First-principles data

formula & symmetry & method & result \\
\hline
orthorhombic SrSnO3 & Pnma & MACE-MPA-0 (machine-learned potential) & unit-cell volume (20 atoms) 274.3 Å³ \\
B2NP & Pmn21 & optPBE-vdW & unit-cell volume (8 atoms) 70.53 Å³ \\
Ca2MoO6Ti & P4/mmm & DFT (PBEsol) & unit-cell volume (Z = 1) 116.6 Å³; volume per atom 11.66 Å³ \\
C14 YMg$_2$ & P6$_3$/mmc & DFT (r2SCAN) & unit-cell volume (Z = 4) 312.8 Å³; volume per atom 26.07 Å³ \\